DFT results

## non-crystalline O₀.₆₃₆₄La₀.₁₈₁₈Hf₀.₁₈₁₈, sulfur-for-oxygen substitution (S_O), avg. over sites
HSE06 results
remark: this method failed its lab check; a learned potential made the glass
effective correlation energy U for charge state +1: -1.43 eV
effective correlation energy U for charge state 0: 3.55 eV

## non-crystalline O₀.₆₆₆₇Ge₀.₃₃₃₃, silver at an interstitial site (Agᵢ), avg. over sites
HSE06 results
remark: this method failed its lab check; a learned potential made the glass
effective correlation energy U for charge state +1: 4.71 eV
effective correlation energy U for charge state 0: -0.98 eV

## non-crystalline O₀.₆₂₅Al₀.₂₅Hf₀.₁₂₅, cobalt at an interstitial site (Coᵢ), avg. over sites
HSE06 results
remark: this method failed its lab check; a learned potential made the glass; only 3 of 6 sites gave a value
effective correlation energy U for charge state +3: 1.39 eV

## non-crystalline O₀.₆₆₆₇Te₀.₃₃₃₃, holes trapped by the film itself, avg. over sites
HSE06 results
remark: this method failed its lab check; a learned potential made the glass
effective correlation energy U for charge state +1: -0.88 eV

## non-crystalline O₀.₆₃₆₄La₀.₁₈₁₈Si₀.₁₈₁₈, hafnium-for-lanthanum substitution (Hf_La), avg. over sites
HSE06 results
remark: this method failed its lab check; a learned potential made the glass
effective correlation energy U for charge state 0: -0.53 eV

## non-crystalline Si₀.₄N₀.₄O₀.₂, interstitial nitrogen (Nᵢ), avg. over sites
HSE06 results
remark: this method failed its lab check in oxides; a learned potential made the glass
effective correlation energy U for charge state 0: 0.33 eV
effective correlation energy U for charge state -1: 1.87 eV

## amorphous MgAl2O4, C on O's site, mean over sites
HSE06 results
remark: this method failed its lab check; a learned potential made the glass
effective correlation energy U for charge state +1: 0.44 eV
effective correlation energy U for charge state 0: 0.15 eV
effective correlation energy U for charge state -1: 0.80 eV

## non-crystalline O₀.₄₅₄₅Si₀.₃₆₃₆N₀.₁₈₁₈, tantalum-for-silicon substitution (Ta_Si), avg. over sites
HSE06 results
remark: this method failed its lab check in oxides; a learned potential made the glass; HSE06 spreads holes too much in silica
effective correlation energy U for charge state 0: 0.86 eV